Calculated properties

Within r²SCAN, Ba4CuTa3O12 [Cm] is found to have a volume of the unit cell (40 atoms) of 575.2 Å³.
Within rVV10, 1T-PtS2 [P-3m1] is found to have a volume of the conventional unit cell of 56.87 Å³, a number of atoms in the cell of 3 and a volume per atom of 18.96 Å³.
Hg4Mg2SeTe5 [Cm] was studied in r²SCAN, where its unit cell volume equals 809.2 Å³ and its number of atoms in the cell equals 24.
Within revTPSS, Ba3Bi2TeO9 [P-3c1] is found to have a conventional cell volume of 495.6 Å³ and a number of formula units Z of 2.
Within LDA, CsInCl2 [C2/c] is found to have a cell volume (Z = 4) of 512.8 Å³.
Within PBEsol, PdNiSb4 [P21/c] is found to have a unit cell volume (Z = 2) of 254.7 Å³ and a volume per atom of 21.23 Å³.
Within PET-OMAD-S (machine-learned potential), AsF3 [Fm-3m] is found to have a volume of the conventional unit cell of 154.5 Å³ and a number of atoms in the cell of 16.
cubic sodium trifluorozincate was studied in SCAN, where its unit cell volume (Z = 1) equals 62.81 Å³.